DFT-PBEsol gives chalcopyrite AgGaSe₂ (I4̄2d) (shear strain of +3.38% between the [001] and [110] directions) (remark: doubtful: two programs disagree under PBEsol) an imaginary refractive index (589 nm) of 1.057.
DFT-HSE06 predicts that In4Al2Sb3As3 (P-4m2) (+2.4% biaxial strain in the (001) plane, other dimensions held) (remark: doubtful) has an imaginary refractive index (589 nm) of 1.009.